{"compound": "monoclinic AlGaS2Te", "space_group": "Cc", "method": "r2SCAN+D4", "unit cell volume (Z = 4) [Å³]": 507.0}
{"compound": "Rh3BSn", "space_group": "I4/mcm", "method": "PET-OMAD-S (machine-learned potential)", "unit cell volume (20 atoms) [Å³]": 273.7, "volume per atom [Å³]": 13.68}
{"compound": "AuCu3-type ThSn3", "space_group": "Pm-3m", "method": "DFT-PBEsol", "volume of the conventional unit cell [Å³]": 103.0, "number of atoms in the cell": 4}
{"compound": "LiNbO2", "space_group": "P63/mmc", "method": "DFT-PBEsol", "volume of the unit cell [Å³]": 75.22, "number of atoms in the cell": 8, "volume per atom [Å³]": 9.402}